When In2GaAlN4 (P-4m2) is calculated with LDA, the volume of the unit cell (8 atoms) is 101.9 Å³.
We ran SevenNet-l3i5 (machine-learned potential) on Mn2Nb5 (R-3m) and found that its volume of the unit cell (hexagonal axes, 21 atoms) is 339.0 Å³.
When RbKAuBi (Pbcm) is calculated with r2SCAN+rVV10, the volume of the unit cell is 581.4 Å³ and the number of formula units Z is 4.
When BaMo6Te8 (R-3) is calculated with r2SCAN+rVV10, the volume of the unit cell (hexagonal axes) is 1181 Å³ and the number of formula units Z is 3.
We ran r2SCAN+rVV10 on ZnNiSb2S5 (P3m1) and found that its volume of the unit cell is 1536 Å³ and its number of atoms in the cell is 72.
We ran r2SCAN on Ni2AuCu8 (C2/m) and found that its volume of the unit cell (22 atoms) is 259.9 Å³ and its volume per atom is 11.82 Å³.
When LaAu (Cmcm) is calculated with PBEsol, the volume of the unit cell (Z = 4) is 212.9 Å³ and the volume per atom is 26.61 Å³.
When AgCuS (P63/mmc) is calculated with LDA, the volume of the unit cell is 90.84 Å³, the number of atoms in the cell is 6 and the volume per atom is 15.14 Å³.
We ran PBEsol on FeRuPt (I4mm) (remark: not the ground state) and found that its volume of the unit cell is 78.21 Å³ and its number of formula units Z is 2.
We ran rev-vdW-DF2 on Na3LiPt4As4S8 (P1) and found that its volume of the unit cell is 432.2 Å³ and its number of formula units Z is 1.
When Ba (P63/mmc) is calculated with LDA, the volume of the unit cell is 213.6 Å³, the number of atoms in the cell is 4 and the volume per atom is 53.39 Å³.
We ran PET-OMAD-S (machine-learned potential) on α-gallium sesquioxide (R-3c) and found that its volume of the unit cell (hexagonal axes, Z = 6) is 291.7 Å³.
We ran GFN1-xTB (tight binding) on SiC (Imm2) and found that its volume of the unit cell (12 atoms) is 138.1 Å³ and its volume per atom is 11.51 Å³.
When elemental tantalum (Im-3m) is calculated with rev-vdW-DF2, the volume of the unit cell (2 atoms) is 35.94 Å³.
We ran PBEsol on FePSe (Pmn2_1) and found that its volume of the unit cell is 85.66 Å³, its number of formula units Z is 2 and its volume per atom is 14.28 Å³.
When PtCu5 (C2/m) is calculated with r2SCAN, the volume of the unit cell (12 atoms) is 146.2 Å³.